We ran r²SCAN+rVV10 on lead cadmium iodide (Pb2CdI6) [P-31m] and found that its single-layer ionisation potential is 6.51 eV, its electron affinity (EA) of a single layer is 3.64 eV, its layer thickness z_max − z_min from atomic coordinates is 3.62 Å, its layer strain upon isolation from the bulk is 0.0 %, its layer-to-layer distance in the crystal is 7.02 Å and its closest interlayer contact distance is 4.18 Å.